According to r2SCAN, rhombohedral Ba3Cr2O8 (R-3m) (+2.25% biaxial strain in the (10-10) plane) has a magnetic moment of 0.2 μ_B/atom.
According to r2SCAN, cubic Nb6Ni16Si7(110) surface (Fm-3m) (top layer Nb2Ni8Si3, then 2 Ni) has a work function Φ of 4.6 eV.
According to rVV10, monoclinic CuF2 (P21/c) (remark: in its own antiferromagnetic order) has a magnetic moment of 0.0 μ_B/atom.
At the r2SCAN with HSE06 band edges level, Ba on K's site in K2HfH6 (P-62m) (remark: further charges may be stable) shows a ZPL position for hole capture by a center of charge 0 of 4.06 eV, a reorganisation energy λ for hole capture by a centre of charge 0 of 0.31 eV, an average phonon energy for hole capture in charge state 0 of 92 meV, a lower bound on the HR factor for hole capture at charge 0 of 3.4, a ΔEb (classical, nonradiative hole capture, q = 0) of 11.33 eV and a peak photon energy emitted if hole capture by the 0 charge state is radiative of 3.75 eV.